film of hexagonal Ti (10-10) on cubic BAs (110), fit 3; r2SCAN+rVV10 with HSE06 band edges (remark: this method failed a lab check: a barrier's change between two metals on one substrate); electron barrier 0.854 eV; hole barrier 0.901 eV